DFT results

We ran Boltzmann equation in PET-MAD, on a structure that the potential relaxed and DFT didn't on BaMgTaN3 (Cmcm) (temperature: 300) and found that its fractional contribution of the wave-like channel to κph at T = 300 K from the BTE using a machine-learning potential (MLP) is 2.26 %, its 4ph share of the total scattering rate of heat-carrying phonons at 300 K (phonon BTE with an ML potential) is 5.3 %, its Λ50 at 300 K (phonon BTE, MLIP) is 57.9 nm, its phonon thermal conductivity along a at 300 K from the BTE with MLIP force constants is 11.03 W/(m K), its lattice thermal conductivity along the b axis at 300 K from the Boltzmann transport equation with a machine-learning potential is 9.70 W/(m K) and its lattice thermal conductivity along the c axis at 300 K (BTE, MLIP) is 15.22 W/(m K).

We ran PBEsol on Ta5Nb5Mn2 (Pmm2) (Pmm2 ordering, 34% unlike pairs) and found that its DOS within ~0.4 eV of EF is 1.024 states/eV per atom and its ΔE relative to the Pmmm configuration is -2.688 meV/atom.